Calculated properties

Q: What does DFT-r2SCAN give for the (100) surface plane of Zn2AgMg8 (space group C2/m) (top layer Mg, then Mg and MgZn)?
A: The E_vac − EF is 3.61 eV.

Task: estimate the r²SCAN+rVV10 result for the (101) surface of BiIn2S4 (space group Imma) (ending in In over 4 S).
Answer: E_vac − EF 5.31 eV

Task: estimate the DFT-r2SCAN result for the (0001) surface plane of Al2Pt3Zr (space group P63/mmc) (top layer half a layer of Pt, then Al).
Answer: E_vac − EF 4.44 eV

Task: estimate the r²SCAN+rVV10 result for the (10-1) surface plane of InTe5 (space group Cm) (top layer half a layer of Te, then InTe).
Answer: E_vac − EF 4.91 eV